DFT results

1. RbTmP4O12 in P2_1/c, N_{O}, 4e site, x = 0.27, y = 0.05, z = 0.6, in the growth limit that most favours the defect: r2SCAN with HSE06 band edges (remark: further charges may be stable) defect formation energy with EF halfway between the VBM and CBM 1.07 eV
2. ordered ZnTe0.5Se0.5 in R3m, Te_{Zn}, lattice site 3a (0 0 0), growth environment most favourable for its incorporation: r2SCAN+rVV10 with HSE06 band edges defect formation energy with EF halfway between the VBM and CBM 2.42 eV
3. RbNaS in P4/nmm, Na_{Rb}, growth conditions giving the lowest defect formation energy: r2SCAN+rVV10 with HSE06 band edges defect formation energy with EF halfway between the VBM and CBM 0.47 eV
4. lanthanum hafnate pyrochlore, La_{i}, growth conditions giving the lowest defect formation energy: r2SCAN with HSE06 band edges (remark: further charges may be stable) defect formation energy with EF halfway between the VBM and CBM 0.85 eV
5. BaSr2MgSi2O8 in P-3m1, Co_{Mg}, growth conditions giving the lowest defect formation energy: r2SCAN with HSE06 band edges (remark: further charges may be stable) defect formation energy with EF halfway between the VBM and CBM 0.31 eV
6. TeO2 (tellurium dioxide) in C2/c, Cr_{Te}, growth conditions giving the lowest defect formation energy: r2SCAN+rVV10 with HSE06 band edges defect formation energy with EF halfway between the VBM and CBM 2.24 eV
7. rocksalt lead telluride, Li_{Pb}, growth conditions giving the lowest defect formation energy: r2SCAN+rVV10 with HSE06 band edges defect formation energy with EF halfway between the VBM and CBM -0.05 eV
8. Ba2MgB6O12 in R-3, Mg vacancy, in the growth that favours it most: r2SCAN with HSE06 band edges defect formation energy with EF halfway between the VBM and CBM 1.98 eV
9. Lu2SiO5 in P21/c, Zr on Lu's site, site 4e at 0.36 0.14 0.01, in the growth that favours it most: r2SCAN with HSE06 band edges defect formation energy with EF halfway between the VBM and CBM -0.39 eV
10. Ba3(BO3)As in P6_3/mmc, Va_{As}, growth conditions giving the lowest defect formation energy: r2SCAN with HSE06 band edges (remark: further charges may be stable) defect formation energy with EF halfway between the VBM and CBM 0.46 eV
11. AuAlTe2 in P4_2/m, F_{Te}, growth conditions giving the lowest defect formation energy: r2SCAN+rVV10 with HSE06 band edges defect formation energy with EF halfway between the VBM and CBM 1.52 eV
12. K3Cd2SbO6 in C2/m, N_{O}, 4i site at (0.27, 0, 0.69), under the growth conditions most favorable for the defect: r2SCAN with HSE06 band edges defect formation energy with EF halfway between the VBM and CBM 3.30 eV
13. ErBi2O4Cl in P4/mmm, S on Cl's site, in the growth that favours it most: r2SCAN with HSE06 band edges (remark: further charges may be stable) defect formation energy with EF halfway between the VBM and CBM 0.81 eV
14. IrSbTe in P2_13, I_{Te}, growth conditions giving the lowest defect formation energy: r2SCAN with HSE06 band edges (remark: further charges may be stable) defect formation energy with EF halfway between the VBM and CBM 1.37 eV
15. Hf2RhIrAs2 in Pm, Se_{As}, 1b (0.12 0.5 0.88), allowed μi giving the lowest defect E_form: r2SCAN with HSE06 band edges defect formation energy with EF halfway between the VBM and CBM 1.10 eV
16. SrHg2O2Cl2 in P2_1/c, H_{i}, in equilibrium with the host's decomposition products: r2SCAN with HSE06 band edges (remark: further charges may be stable) defect formation energy with EF halfway between the VBM and CBM 0.51 eV
17. Tb3WO6(BO3) in P6_3, N_{O}, Wyckoff position 6c at (0.13, 0.62, 0.22), growth conditions giving the defect its lowest formation energy: r2SCAN with HSE06 band edges defect formation energy with EF halfway between the VBM and CBM 2.25 eV
18. Zn4B6O13 in I-43m, Va_{O}, Wyckoff position 24g (0.14, 0.14, 0.42), chemical potential limit giving the lowest defect formation energy: r2SCAN with HSE06 band edges (remark: further charges may be stable) defect formation energy with EF halfway between the VBM and CBM 0.76 eV
19. Zn3Te2Se in Cc, Al on Zn's site, site 4a at 0 0.08 0, in the growth that favours it most: r2SCAN+rVV10 with HSE06 band edges defect formation energy with EF halfway between the VBM and CBM 0.30 eV
20. CaF2 in Fm-3m, Y on Ca's site, in the growth that favours it most: r2SCAN with HSE06 band edges (remark: further charges may be stable) defect formation energy with EF halfway between the VBM and CBM -2.65 eV
21. double perovskite Sr2NdTaO6, Va_{Nd}, growth conditions giving the lowest defect formation energy: r2SCAN with HSE06 band edges defect formation energy with EF halfway between the VBM and CBM 0.62 eV
22. Ba2ZnBi2 in Ibam, interstitial Bi, in the growth that favours it most: r2SCAN+rVV10 with HSE06 band edges defect formation energy with EF halfway between the VBM and CBM 1.69 eV
23. ordered Ga0.875Al0.125As in F-43m, Va_{Ga}, lattice site 4a (0 0 0), growth environment most favourable for its incorporation: r2SCAN with HSE06 band edges defect formation energy with EF halfway between the VBM and CBM 2.48 eV
24. CuAu-ordered copper aluminum disulfide, Al_{i}, growth conditions giving the lowest defect formation energy: r2SCAN with HSE06 band edges defect formation energy with EF halfway between the VBM and CBM 4.65 eV